Computed values

BaBiSbO6 [P312] by r2SCAN -> volume of the unit cell (Z = 1) 149.8 Å³
tetragonal Ni<sub>3</sub>Pt<sub>4</sub> [I4/mmm] by r2SCAN -> cell volume V (Z = 2) 187.6 Å³
tetragonal ScMgPdPt [P4mm] by r2SCAN -> conventional cell volume (4 atoms) 67.12 Å³
YPtAs [P63mc] by PBEsol -> volume of the conventional unit cell 118.1 Å³, number of atoms in the cell 6
Te3SeO8 [C2] by r2SCAN -> volume of the unit cell (24 atoms) 352.3 Å³
rhombohedral Na<sub>2</sub>ZrCl<sub>6</sub> [R-3] by rVV10 -> volume of the unit cell (hexagonal axes, 27 atoms) 690.7 Å³
orthorhombic Y<sub>2</sub>IrNiZn [Imm2] by PBEsol -> unit cell volume 186.6 Å³, number of formula units Z 2
monoclinic Ca<sub>2</sub>NiRhO<sub>6</sub> [C2/m] by r²SCAN+U -> unit cell volume 225.0 Å³, number of formula units Z 2